First-principles data

Formula & Space group & Case & Functional & Remark & Result \\
\hline
FeNbF6 & Fm-3m & at a pressure of 6 GPa & DFT-PBEsol & - & mean density of states in a window of roughly ±0.2 eV centred on E_F 0.533 states/eV per atom; electron spin polarization in an energy window around E_F -100 %; largest on-site spin moment 3.494 μB \\
bixbyite In2O3 & Ia-3 & Al on In's site & PBE0 & - & trap level E_t − E_v (0/1+) 0.79 eV \\
K4CePu3S8 & R-3m & - & r2SCAN+rVV10 shifted to the HSE06 gap & - & zero-frequency electronic refractive index 2.15; ion-clamped dielectric constant 4.62; refractive index at 589 nm 2.28; optical birefringence (λ → ∞) 0.234; 589 nm birefringence 0.344; optical absorption edge at 1 μm⁻¹ (direct transitions only) 2.37 eV \\
CoMn2O6 & C2/m & at T = 300 K & r2SCAN+U+rVV10 & - & lattice thermal conductivity along the a axis within a single 100 nm grain 34 W/m-K; single-grain lattice thermal conductivity κ_l (b axis, 100 nm grain) 87 W/m-K; lattice contribution to the thermal conductivity along c within one grain of size 100 nm 27 W/m-K \\
Ni5SiP & P4/mmm & - & MACE-MPA-0 (machine-learned potential) & - & min. optical phonon freq. at Γ (imag. as negative) 127.3 1/cm \\
LaSiP3 & P21/c & - & DFT (r2SCAN) & - & electron Fröhlich coupling constant 0.559; polaron binding energy for electrons 16 meV; effective mass of the electron polaron 0.55 m0; mean LO phonon frequency ω_LO 28 meV \\
Ti4CSb2 & Pbam & - & DFT (r2SCAN) & - & real relative permittivity (n² − k²) at 633 nm 3.5; imaginary part of the relative permittivity at 633 nm 17 \\
YAuSe2 & Pmn21 & - & r2SCAN+rVV10 and r2SCAN & - & 11 component of the elastic stiffness tensor in Voigt notation 70.7 GPa; 12 component of the elastic stiffness tensor in Voigt notation 42.7 GPa; 13 component of the elastic stiffness tensor in Voigt notation 35.3 GPa; 22 component of the elastic stiffness tensor in Voigt notation 69.8 GPa; 23 component of the elastic stiffness tensor in Voigt notation 52.3 GPa; 33 component of the elastic stiffness tensor in Voigt notation 71.2 GPa \\
KNiU2S4 & Cmcm & - & hybrid DFT (HSE06) & - & calculated electronic band gap 0.3 eV \\
film of monoclinic Cu2SiSe3(010) on hexagonal NaO(10-10) & - & - & r2SCAN+rVV10 & - & ideal work of separation (W_sep) 1.47 J/m²; closest atomic contact across the interface 1.59 Å; potential step due to the interface dipole 1.48 eV \\
Nb4H3Se2S6 & P63/mmc & - & DFT (LDA) & - & theoretical density 5.26 g/cc; decomposition energy (negative if stable) 3 meV/atom; density of states at the Fermi level 0.27 per eV per atom \\
Hf26.2La6.5Si1.7O65.6 glass & - & - & r2SCAN+rVV10 & a learned potential made the glass & c_v (harmonic, 500 K) 0.335 kJ/(kg K); c_v (harmonic, 600 K) 0.346 kJ/(kg K) \\
Sn substituting for Si at the C54-TiSi2(111)/Si(001) interface & - & incorporated dose: 1.12x10^14 at/cm2 & hybrid DFT (HSE06) & an idealized interface; the same calculation in r2SCAN failed its lab check & electron injection barrier at the contact 0.48 eV; SBH for holes 0.67 eV \\
Ca5Pt & Pnma & - & DFT (r2SCAN) & - & calculated SOC-corrected band gap 0.00 eV \\
GeTaSe4 & C2/m & - & r2SCAN+rVV10 & - & formation energy per atom -0.6 eV/atom \\
Y8Al & I4/mmm & - & DFT (r2SCAN) & metallic, and in good metals electrons carry most of the heat & bulk/shear modulus ratio 1.82; longitudinal speed of sound 4.00 km s⁻¹; transverse acoustic velocity 2.25 km s⁻¹; mean acoustic wave velocity 2.51 km s⁻¹; θ_D 237 K; κ_min 0.48 W/m-K \\
Sr2MnHfS5 & Cmc21 & - & DFT (r2SCAN) & - & principal component of the electric field gradient at the manganese site 5.73 ×10²¹ V/m²; quadrupole asymmetry parameter for manganese 0.65; magnitude of the Mn quadrupole coupling constant 45.7 MHz; highest-frequency Mn NQR line 12.8 MHz; principal component of the electric field gradient at the hafnium site -16.7 ×10²¹ V/m²; quadrupole asymmetry parameter for hafnium 0.52 \\
Ta3W2 & I4/mmm & Nb(W) defect, 1 in every 10 substituted & DFT-PBEsol & - & mean density of states in a window of roughly ±0.4 eV centred on E_F 0.940 states/eV per atom \\
Fr4RbHg3F12 & Im-3m & - & DFT (r2SCAN) & - & Fr-projected ⟨ω_ph⟩ 41 1/cm; Rb-projected ⟨ω_ph⟩ 115 1/cm; Hg-projected ⟨ω_ph⟩ 104 1/cm; F-projected ⟨ω_ph⟩ 177 1/cm \\
film of inverse perovskite Ti3AlN(100) on tetragonal AlInAs2(001) [zincblende (100)] & - & - & r2SCAN+rVV10 & - & closest atomic contact across the interface 2.73 Å; potential step due to the interface dipole -0.278 eV \\
Li6Ho(BO3)3 & P21/c & Mg(Ho) defect & hybrid DFT (HSE06) & further charges may be stable; 4f levels left out & acceptor ionization energy (1-/0) 0.82 eV; trap depth E_c − E_t (1-/0) 5.77 eV \\
Mg2RuRh & I4/mmm & - & DFT (r2SCAN) & - & shear modulus μ 42 GPa; Young's modulus (Y) 114 GPa \\
PbAlBrCl4 & C2/m & - & r2SCAN+rVV10 & - & electron effective mass m* 0.77 m0 \\
SrCr2(P2O7)2 & P-1 & - & r2SCAN+U & - & magnetisation μ_0M 0.28 T \\